{"compound": "Sc5Ni2", "space_group": "C2/c", "method": "r²SCAN", "unit cell volume (Z = 4) [Å³]": 562.5}
{"compound": "Pd4CoNi3Ge4", "space_group": "I-42m", "method": "GGA-PBEsol", "unit cell volume [Å³]": 318.2, "number of atoms in the cell": 24}
{"compound": "rocksalt thorium(IV) carbide", "space_group": "Fm-3m", "method": "AM05", "unit cell volume [Å³]": 148.3, "number of atoms in the cell": 8}
{"compound": "Nb2MnRu3", "space_group": "P4/mmm", "method": "GGA-PBEsol", "unit cell volume [Å³]": 88.64, "number of atoms in the cell": 6}
{"compound": "γ2′-AuCd", "method": "r²SCAN", "unit cell volume (Z = 2) [Å³]": 75.24}
{"compound": "PdAuAgIn2", "space_group": "P3m1", "method": "HSE", "unit cell volume (Z = 1) [Å³]": 102.0}
{"compound": "AsSb", "space_group": "R3m", "method": "GGA-PBE", "unit cell volume (hexagonal axes) [Å³]": 162.5, "number of formula units Z": 3}
{"compound": "L12 Pt3Ni", "space_group": "Pm-3m", "method": "SevenNet-0 (machine-learned potential)", "remark": "not the ground state", "unit cell volume [Å³]": 58.24, "number of formula units Z": 1}
{"compound": "EuLu2O4", "space_group": "Pnma", "method": "r²SCAN", "unit cell volume [Å³]": 385.0, "number of atoms in the cell": 28}
{"compound": "C14H14N4O6", "space_group": "P-1", "method": "rVV10", "unit cell volume [Å³]": 334.6, "number of atoms in the cell": 38, "volume per atom [Å³]": 8.805}
{"compound": "Mg2GaSbN4", "space_group": "Pm", "method": "PET-MAD-S 1.6 (machine-learned potential)", "unit cell volume [Å³]": 104.1, "number of formula units Z": 1, "volume per atom [Å³]": 13.02}
{"compound": "B2 RhAl", "space_group": "Pm-3m", "method": "GGA-PBEsol", "unit cell volume (2 atoms) [Å³]": 26.52}